First-principles data

optB88-vdW predicts that FeNiV6 (Pm-3) has a unit-cell volume of 100.8 Å³, a number of atoms in the cell of 8 and a volume per atom of 12.60 Å³.
r²SCAN gives BNi4P (P-6) a unit cell volume of 173.5 Å³, a number of formula units Z of 3 and a volume per atom of 9.640 Å³.